Computed values

tetragonal BaO<sub>2</sub>; WC; unit cell volume (Z = 2) 97.44 Å³
RbLiSnBr<sub>3</sub>Cl<sub>3</sub> (P1, triclinic); AM05; unit cell volume (9 atoms) 304.4 Å³; volume per atom 33.82 Å³
KRbMg<sub>2</sub>Ag<sub>2</sub>Te<sub>4</sub> (C222, orthorhombic); GGA-PBEsol; unit cell volume (20 atoms) 605.0 Å³; volume per atom 30.25 Å³
Li<sub>4</sub>UO<sub>5</sub> (I4/m, tetragonal); HSE06; conventional cell volume (20 atoms) 198.3 Å³
Sc<sub>5</sub>Al<sub>2</sub>N<sub>7</sub> (R-3m, rhombohedral); GGA-PBE; cell volume (hexagonal axes, Z = 3) 446.3 Å³
Hf<sub>2</sub>TiN<sub>4</sub> (Fd-3m, cubic); r²SCAN; unit cell volume (Z = 8) 698.9 Å³
BiGaO<sub>3</sub> (Pmc2<sub>1</sub>, orthorhombic); MACE-MPA-0+D3(BJ) (machine-learned potential); unit cell volume 131.6 Å³; number of formula units Z 2
Ga<sub>3</sub>Al<sub>2</sub>As<sub>4</sub>Sb (Imm2, orthorhombic); GFN1-xTB (tight binding); conventional cell volume (20 atoms) 478.7 Å³
RbKSiO3 (Ama2); r²SCAN; unit cell volume 418.1 Å³; number of formula units Z 4
PdNF (P-1); r2SCAN+rVV10; conventional cell volume (6 atoms) 81.60 Å³; volume per atom 13.60 Å³
Cr23RuO72 (Pm); r2SCAN+rVV10; conventional cell volume (96 atoms) 1320 Å³
TiTaRuAl (P4mm, tetragonal); PET-MAD-S 1.6 (machine-learned potential); unit cell volume (4 atoms) 62.61 Å³; volume per atom 15.65 Å³